Compound; Symmetry; Theory; Result
rocksalt barium monoselenide; -; r²SCAN+rVV10; cell volume (Z = 4) 288.6 Å³
La8PdAs3Te4; R-3m, rhombohedral; r²SCAN+rVV10; "unit cell volume (hexagonal axes) 1510 Å³; number of formula units Z 3"